Simulation summary

When GaAlNSb [P3m1, trigonal] is calculated with r2SCAN meta-GGA, the cell volume V is 75.77 Å³, the number of formula units Z is 1 and the volume per atom is 18.94 Å³.

When Cs₄OBrI [I4mm, tetragonal] is calculated with SCAN+rVV10, the cell volume V is 614.2 Å³ and the number of formula units Z is 2.

We ran HSE06 hybrid DFT on scheelite-type CaMoO₄ [I4₁/a, tetragonal] and found that its cell volume V (24 atoms) is 314.4 Å³.

We ran DFT-LDA on ScGaAl2O6 [R3] and found that its cell volume V (hexagonal axes) is 278.6 Å³ and its number of formula units Z is 3.

When Ba₅Sb [C2/m, monoclinic] is calculated with r2SCAN meta-GGA, the cell volume V is 693.2 Å³ and the number of atoms in the cell is 12.

We ran SevenNet-l3i5 (machine-learned potential) on Ag₂GeS₂Te [Imm2, orthorhombic] and found that its cell volume V is 315.6 Å³ and its number of formula units Z is 2.

We ran r²SCAN0 on Sr₁₅Cu(O₂)₁₆ [C2/m, monoclinic] and found that its cell volume V is 1308 Å³ and its number of formula units Z is 2.

When SrPtSi3 [I4mm] is calculated with r2SCAN meta-GGA, the cell volume V is 185.0 Å³ and the number of atoms in the cell is 10.